Calculated properties

With r2SCAN, we obtain for BiInGeO5 (C2/c, no. 15) a cell volume per atom of 13.5 Å^3/atom.

Calculations on Sr2CaMg3 (P4/mmm, no. 123) with MACE-MPA-0 (machine-learned potential) yield a cell volume per atom of 34.7 Å^3/atom.

With PBEsol, we obtain for Hf2TiN2 (R3m, no. 160) (remark: without LO-TO splitting) an ω_max(Γ) of 564 1/cm.

Calculations on NiAg2Cu2Ir2 (P1) (P1 order with 46% unlike pairs) with HSE06 yield a density of states within about 0.4 eV of the Fermi energy of 0.458 states/eV per atom.

Calculations on K2Ca2(SO4)3 (P212121) with r2SCAN yield a mean Bader charge on potassium atoms of 0.90 e, a mean Bader charge on calcium atoms of 1.69 e, a mean Bader charge on sulfur atoms of 4.09 e and a mean Bader charge on oxygen atoms of -1.45 e.

Calculations on Cs2IrF6 (P-3m1, no. 164) with r2SCAN yield a B/G ratio of 2.21, a longitudinal wave velocity of 2.68 km/s, a transverse sound velocity of 1.43 km/s, an average sound speed v_avg of 1.59 km/s, a Debye temperature θ_D of 179 K and a minimal lattice thermal conductivity (k_min) of 0.44 W/m-K.

With r2SCAN, we obtain for CuAl2O4 (Cm, no. 8) a density of 4.59 g/cm3. Experimentally, CuAl2O4 (spinel, Fd-3m) has a density of 4.625 g/cm³ (X-ray density).

With HSE06, we obtain for AgAu5Zn2 (Pbam, no. 55) a calculated E_gap of 0.00 eV.